Computed values

According to HSE06 with spin-orbit coupling where it matters, over all directions, InAlO3 [C2/m, monoclinic] has a mean electron effective mass of 0.33 electron masses.
According to DFT (r2SCAN), YAuSi2 [P21/m, monoclinic] has a permittivity at 633 nm (ε1) of 1.5 and a permittivity at 633 nm (ε2) of 23.
At the DFT (r2SCAN) level, SrAc2H4S2 [I4/mmm, tetragonal] shows an energy above hull of 50 meV/atom, a cohesive energy of 4.10 eV/atom, a density of 5.86 g/cm³ and a formation energy with spin-orbit coupling of -1.421 eV/atom.
According to DFT (r2SCAN), Li2AcInO4 [I-42m, tetragonal] has a formation energy of -2.4 eV per atom.
At the DFT (r2SCAN) level, B2 ZrPd shows a reflectance (450 nm) of 22 %, a reflectance (550 nm) of 67 %, a reflectance (633 nm) of 76 % and a reflectance (650 nm) of 75 %.
According to r²SCAN+rVV10, F-43m AlAs(110) on Fd-3m Ge(110), fit 2 has a work of separation of 1.58 J/m², a shortest distance across of 2.48 Å and an interface dipole of -0.02 eV.
At the DFT (r2SCAN) level, CrB-type niobium monoboride (for T = 300 K) shows a frequency below which heat is carried (50%) of 175 cm-1 and a frequency below which heat is carried (90%) of 209 cm-1.
According to r²SCAN+rVV10, AgCuAl2Te2Se2 [C2, monoclinic] has a net magnetic moment of 0.0 μB per atom.